Simulation summary

Crystal	Space group	Functional	Result
CsCl-type LuMg	-	PET-OMat-S (machine-learned potential)	conventional cell volume 51.76 Å³; number of formula units Z 1
TaSc4C4	C2/m, No. 12	r²SCAN	conventional cell volume (Z = 4) 496.8 Å³
Ga3Ni4Y2	Cmce, No. 64	r²SCAN	conventional cell volume 557.3 Å³; number of atoms in the cell 36
HfSnSiO6	P2, No. 3	PET-OMAD-S (machine-learned potential)	conventional cell volume 179.4 Å³; number of atoms in the cell 9
Nb8Ag2O21	C2/m, No. 12	SevenNet-l3i5 (machine-learned potential)	conventional cell volume 738.2 Å³; number of formula units Z 2
ZrSc2As3	Pnma, No. 62	r²SCAN	conventional cell volume (Z = 4) 488.6 Å³
Al2GaSb3	P3m1, No. 156	PET-OMAD-S (machine-learned potential)	conventional cell volume (Z = 1) 173.6 Å³
Al2InScN4	P-4m2, No. 115	LDA	conventional cell volume 97.67 Å³; number of atoms in the cell 8; volume per atom 12.21 Å³
AlInCs2H6	Fm-3m, No. 225	SevenNet-l3i5 (machine-learned potential)	conventional cell volume 699.4 Å³; number of formula units Z 4
In2Te5	I4/m, No. 87	PET-MAD-S 1.6 (machine-learned potential)	conventional cell volume (Z = 2) 505.5 Å³
GaBP2	P-4m2, No. 115	PBEsol	conventional cell volume 61.87 Å³; number of atoms in the cell 4; volume per atom 15.47 Å³
AgCuB2S4	I-4	r²SCAN	conventional cell volume (16 atoms) 242.2 Å³; volume per atom 15.14 Å³